Calculated properties

Crystal & Space group & Functional & Result \\
\hline
orthorhombic BeGd2Ir2 & Immm, no. 71 & DFT (r2SCAN) & interband ε2 (3 eV) 16; interband ε2 (5 eV) 8.0 \\
Ca6Pb2N & Fm-3m & DFT (r2SCAN) & interband ε2 (3 eV) 12; interband ε2 (5 eV) 4.5 \\
orthorhombic Hf2IrRh & Pmmn, no. 59 & DFT (r2SCAN) & interband ε2 (0.5 eV) 76; interband ε2 (0.75 eV) 40; interband ε2 (1 eV) 34; interband ε2 (1.25 eV) 29; interband ε2 (1.5 eV) 20; interband ε2 (2 eV) 14 \\
Ca4ZnGa & P4/mmm & DFT (r2SCAN) & interband ε2 (0.5 eV) 82; interband ε2 (0.75 eV) 34; interband ε2 (1 eV) 28; interband ε2 (1.25 eV) 20; interband ε2 (1.5 eV) 13; interband ε2 (2 eV) 7.0 \\